With RPBE, we obtain for a (010)-oriented surface of RuMn₅N₂ (space group Cmmm, #65) (slab: large) an OH adsorption energy (RPBE) of -0.34 eV.
With r2SCAN+U, we obtain for PbMnP₂O₈ (space group C2/m, #12) a mean Mn spin magnetic moment including the spin polarization it induces of 3 μ_B.
With r²SCAN, we obtain for La2Ir5Cu5 (space group Pmmm) a bandwidth of hyperbolic dispersion of 0.00 eV and an interband ε2 averaged over 800–2500 nm of 49.
Calculations on FeMn₃Ti₂ (space group R3̄m, #166) with r²SCAN yield a volume of 13.2 Å³ per atom.
With r²SCAN, we obtain for a (010)-oriented surface of CdNa₂Cl₄ (space group Pbam, #55) (top layer Cl, then Na) a half the trace of the surface stress tensor (tensile positive) of -0.2 N/m.
With r2SCAN+rVV10, we obtain for SrCd2As2 (space group P-3m1) an electric field gradient Vzz at Sr of 0.33 ×10²¹ V/m², a Sr-site field-gradient asymmetry parameter of 0.00, a magnitude of the Sr quadrupole coupling constant of 2.46 MHz, a highest Sr NQR frequency of 0.410 MHz, an electric field gradient Vzz at Cd of 1.94 ×10²¹ V/m² and a Cd-site field-gradient asymmetry parameter of 0.00.
With r2SCAN+rVV10, we obtain for CoBaGe (space group Cmme, #67) a Drude plasma frequency of 2.20 eV, a √⟨v_F²⟩ of 3.25 ×10⁵ m/s, an electrical resistivity times electron MFP of 35.2 ×10⁻¹⁶ Ω m², a ħω_p,min of 1.21 eV, a maximum plasma frequency of 2.99 eV and a ρλ along the most favorable axis of 20.7 ×10⁻¹⁶ Ω m².
Calculations on CaLiAs (space group Pnma, #62) with r2SCAN shifted to the HSE06 gap yield a real part of the refractive index for E ∥ a at 589 nm of 3.22, a refractive index nb at 589 nm of 3.16 and an index of refraction for c-polarized light (589 nm) of 3.17.
With r²SCAN, we obtain for InZr₆Sc (space group P6̄m2, #187) a bare Drude plasma energy of 1.50 eV, a smallest principal value of unscreened ħω_p of 1.39 eV, a lowest plasmon energy of 9.26 eV, a −Re(ε)/Im(ε) at a wavelength of 633 nm of 0.11, a solar absorptance of an opaque sample of 38 % and a visible light transmittance of a 10 nm film of 20 %.
Calculations on Al₂NdLaO₆ (space group Imm2, #44) with r²SCAN yield an effective electron mass in the a direction of 0.52 m_0, a me* along c of 0.67 m_0 and an effective mass of electrons along the crystallographic b axis of 0.71 m_0.
With PBEsol + SOC, we obtain for Au₂Nb₃ (space group I4/mmm, #139) a SC transition temperature (mu star = 0.10) of 1.6 K and a SC transition temperature (mu star = 0.16) of 0.41 K.
Calculations on Sn₂Au₂Ba (space group P2₁/m, #11) with PET-OMat-S (machine-learned potential) (remark: without LO-TO splitting) yield a maximum zone-center phonon frequency (no LO-TO splitting) of 138 cm-1.
Calculations on BaB2Te2S6 (space group P-1) with r2SCAN+rVV10 yield a magnitude of the B quadrupole coupling constant of 2.15 MHz, a highest B NQR frequency of 1.11 MHz, an electric field gradient Vzz at Te of -83.8 ×10²¹ V/m² and a Te-site field-gradient asymmetry parameter of 0.13.
Calculations on AgAu2Sn6 (space group C2/m) with r²SCAN yield a calculated bandgap energy of 0.00 eV.
Calculations on Hf₂Si (space group I4/mcm, #140) with M06-SX yield a density of states N(E) averaged over approximately EF ± 0.2 eV of 0.164 states/eV per atom.
Calculations on InPd₂Y₂ (space group P4/mbm, #127) with r²SCAN yield a total magnetic moment per atom of 0.00 μ_B/atom.
With r2SCAN+rVV10, we obtain for AuKBr₂ (space group R3̄m, #166) an E above hull of 153 meV per atom, a cohesive energy of 2.85 eV atom⁻¹, a crystallographic density Dx of 3.92 g/cm³ and a formation energy with SOC of -0.906 eV atom⁻¹.
Calculations on MgHPO₃·6H₂O (space group R3, #146) with r2SCAN+rVV10 yield a ⟨q_Bader⟩(Mg) of 1.78 e, a ⟨q_Bader⟩(H) of 0.55 e, a ⟨q_Bader⟩(P) of 3.65 e and a ⟨q_Bader⟩(O) of -1.40 e.
Calculations on Cu2V2O7 (space group C2/c) with r²SCAN yield an elastic constant C46 of -15.5 GPa.
Calculations on CaAgIn6 (space group P4/mmm) with r²SCAN yield a maximum ρλ over the transport axes of 20.3 ×10⁻¹⁶ Ω m².
Calculations on Nb replacing Ti in rhombohedral TiBaO₃ with DD-RSH-CAM (remark: further charges may be stable) yield a transition level ε(0/1+) measured from the VBM of 3.53 eV.
With r2SCAN with HSE06 band edges, we obtain for Al on Cu's site in Cu2Al2TeSe3 (space group C2) (remark: further charges may be stable) a transition level ε(0/2+) measured from the VBM of 1.37 eV and a transition level ε(0/2+) measured down from the CBM of 0.72 eV.
Calculations on TiMn₂BaSi₂O₁₀ (space group P2₁/m, #11) with r2SCAN+U shifted to the HSE06 gap yield a n(589 nm, E ⊥ ab) of 1.93, a real part of the refractive index for E ∥ a at 589 nm of 2.33 and a refractive index nb at 589 nm of 2.70.
Calculations on CeN (space group Fm-3m) (at 600 K) with r²SCAN yield a cutoff frequency for 50% of the phonon heat transport in 100 nm grains of 100 cm-1 and a cutoff frequency for 90% of the phonon heat transport in 100 nm grains of 266 cm-1.